Simulation summary

r²SCAN predicts that Hf₃O₁₂SnSr₄ [P1̄, No. 2] (at T = 300 K) has a lattice thermal conductivity (a) of 4.2 W/(m K), a lattice thermal conductivity (b) of 4.3 W/(m K) and a lattice thermal conductivity (c) of 4.2 W/(m K). r2SCAN with HSE06 band edges gives an arsenic monovacancy in As₂O₆Pb [P3̄1m, No. 162] (in the growth limit that most favours this defect) a formation energy with Fermi level at valence band top (charge +1) of 7.47 eV, a formation energy with Fermi level at valence band top (charge 0) of 7.66 eV, a formation energy with Fermi level at valence band top (charge -1) of 8.51 eV, a formation energy with Fermi level at valence band top (charge -2) of 9.92 eV, a formation energy with Fermi level at valence band top (charge -3) of 11.34 eV and a formation energy with Fermi level at valence band top (charge -4) of 12.77 eV.